Computed values

Crystal & Symmetry & Method & Remark & Magnetic moment [μB/formula unit] \\
\hline
FePd & P6$_3$/mmc & r2SCAN+rVV10 & another spin order may be lower & 3.31 \\
ZnSiO3 & P21 & r2SCAN meta-GGA & - & 0.00 \\